First-principles data

When K2PtTeSe (C2/m) is calculated with MS-PBEl, the unit-cell volume (20 atoms) is 628.8 Å³ and the volume per atom is 31.44 Å³.